We ran GGA-PBEsol on the Hf3RhAu2Al3 (10-10) surface in P-62m (slab thickness = 17.3 Å) and found that its electron work function is 3.77 eV.

When the (11-20) surface of IrNi2Sb6 in P-31m (13.3 Å film) is calculated with GGA-PBEsol, the electron work function is 4.66 eV.

We ran r²SCAN on the Sc5Te2 (010) surface in Cmcm (terminated by Sc over Te and 2 Sc) and found that its electron work function is 2.48 eV.

When the ZnMn2Te4 (100) surface in Fd-3m (terminated by Zn over 2 Te) is calculated with r2SCAN+rVV10, the electron work function is 5.19 eV.

When the Ni2Pd5 (101) surface in I4/mmm (terminated by Pd over Ni) is calculated with r²SCAN, the electron work function is 4.65 eV.

We ran r²SCAN on the (110) surface of YMn4Ga4Al4 in I4/mmm and found that its electron work function is 4.16 eV.

We ran r²SCAN on the MgGa (100) surface in I4_1/a and found that its electron work function is 3.72 eV.

When the YRhPtSi2 (100) surface in P4/nmm (terminated by YRhPtSi2 over YRhPtSi2) is calculated with r²SCAN, the electron work function is 4.28 eV.

We ran HSEsol on the (101) surface of W3Cr2 in P4/mmm (11.9 Å film) and found that its electron work function is 4.41 eV.

We ran r2SCAN+rVV10 on the (11-2) surface of In2Sn in C2/m and found that its electron work function is 4.14 eV.

We ran r²SCAN on the Os2B (0001) surface in P6_3/mmc and found that its electron work function is 4.63 eV.

We ran HSE on the VW2GeSi5 (010) surface in Fmm2 (slab thickness = 13.6 Å) and found that its electron work function is 4.28 eV.

When the Y3RhSi3 (001) surface in C2/m (terminated by Si over Y) is calculated with r²SCAN, the electron work function is 3.10 eV.

When the YMoC2 (101) surface in Pnma is calculated with GGA-PBEsol, the electron work function is 2.54 eV.

When the TmIrSn (10-10) surface in P-62m (terminated by Tm over Ir) is calculated with r²SCAN, the electron work function is 3.72 eV.

When the (11-20) surface of Fe6Ga2B in P-62m (ending in 2 Fe over Ga2B) is calculated with r²SCAN, the electron work function is 4.06 eV.

When the Y5CuGa4 (101) surface in P4/mmm (slab thickness = 3.4 Å) is calculated with r²SCAN, the electron work function is 3.50 eV.

When the Ca3AlO (100) surface in Pm-3m (terminated by Ca2O over CaAl) is calculated with r²SCAN, the electron work function is 2.58 eV.

When the BaSrAg2 (001) surface in Amm2 (terminated by Sr over Ag) is calculated with r²SCAN, the electron work function is 2.37 eV.

We ran HSE on the Au4Ag5In (100) surface in C2/m (slab thickness = 14.5 Å) (remark: doubtful: the k-mesh, or the interpolation on it, may be too coarse) and found that its electron work function is 4.39 eV.

We ran r²SCAN on the (100) surface of Ir2HfIn in I4/mmm and found that its electron work function is 4.36 eV.

We ran rVV10 on a freestanding sheet of NbNiTe5 in Cmcm (1-layer-thick film) and found that its electron work function is 4.92 eV.

When the InSnSe (0001) surface in R-3m is calculated with r2SCAN+rVV10, the electron work function is 4.82 eV.

When the (010) surface of CoGeTe in Pbca (ending in Ge over Co) is calculated with r²SCAN, the electron work function is 4.78 eV.

When the NaCuF3 (100) surface in Pnma (slab thickness = 5.6 Å) is calculated with GGA-PBEsol, the electron work function is 6.06 eV.

We ran r²SCAN on the B2 GdRh (221) surface and found that its electron work function is 3.06 eV.

We ran GGA-PBEsol on the Ca2Y3Ge3 (0001) surface in P6_3/mcm and found that its electron work function is 2.70 eV.

When the Ba4PtCuZn2 (0001) surface in P-6m2 (terminated by Ba over CuZn) is calculated with r2SCAN+rVV10, the electron work function is 2.62 eV.

We ran r²SCAN on the (010) surface of LaMo6Se4S4 in P1 (ending in Se over Mo) and found that its electron work function is 5.28 eV.

When the Mn3RhN antiperovskite (111) surface (terminated by half a layer of N over Mn3Rh) is calculated with r²SCAN, the electron work function is 4.83 eV.

When the PtNi3 (11-20) surface in R-3m (slab thickness = 6.5 Å) is calculated with GGA-PBEsol, the electron work function is 4.86 eV.

When the Sc5Pd4Si6 (001) surface in Immm (terminated by Sc over 2 Pd) is calculated with r²SCAN, the electron work function is 3.46 eV.